Computed values

With r2SCAN+rVV10, we obtain for tetragonal YSc2Sb (P4_2/n, #86) a rigidity modulus of 31 GPa and a Young's modulus of 81 GPa.